monoclinic SrYGaTe₄ (P2₁/m) by DFT (r2SCAN) => total magnetic moment 0.00 μB per formula unit
Th3P4-type La₃Se₄ by BLYP => total magnetic moment per formula unit 0.00 μB
trigonal ScAl₂F₉ (P-3m1) by DFT (r2SCAN) => total magnetic moment per formula unit 0.00 μB
rhombohedral Bi₁₅Sc₁₆AlO₄₈ (R3) by r2SCANh => net magnetic moment 0.00 μB per formula unit
monoclinic CoAu₂Ag (C2/m) by revPBE (remark: another spin order may be lower) => magnetic moment per formula unit 1.75 μB
triclinic ZrW₂O₇ (P-1) by r2SCAN+rVV10 => net magnetic moment 0.00 μB per formula unit
X1-gadolinium orthosilicate by DFT (r2SCAN) (remark: the magnetic order is undecided) => total spin moment 0.00 μB/formula unit
K3Au3Bi2 (P-3m1) by r2SCAN+rVV10 => total magnetic moment 0.00 μB/formula unit
tetragonal CaAuF₄ (I4/mcm) by DFT (r2SCAN) => total magnetic moment 0.00 μB per formula unit
trigonal Eu₂H₃I (P-3m1) by DFT (PBEsol) => total spin moment 14.00 μB/formula unit
Cr2AlInSe6 (Cm) by MS-B86bl (remark: another spin order may be lower) => magnetic moment per formula unit 6.00 μB
tetragonal Fe₂Ni₃ (P4/mmm) by DFT (r2SCAN) => magnetic moment per formula unit 7.89 μB
monoclinic GdSbO₄ (P2/c) by DFT (PBEsol) (remark: another spin order may be lower) => total spin moment 7.00 μB per formula unit
trigonal Ba₈CaTe₃O₁₈ (P-3) by DFT (r2SCAN) => magnetic moment per formula unit 0.00 μB
monoclinic NaH₂S(SeH) (Cc) by rev-vdW-DF2 => magnetic moment per formula unit 0.00 μB
tetragonal chromium thiobromide (P4₂/mmc) by r2SCAN+rVV10 (remark: the magnetic order is undecided) => magnetic moment 3.0 μB/formula unit